Compound; Symmetry; Theory; Result
rhombohedral MgNiGa4O8; R3m; HSE06; "optical permittivity ε_opt 3.62; refractive index (RI) 1.90; n_max − n_min 0.001; reflectance R (hν < Eg) 0.097; electronic contribution to the polarizability 16.0 Å³ per formula unit"
tetragonal Li2HfPd2Ag; P4/mmm; r²SCAN; bulk modulus 90 GPa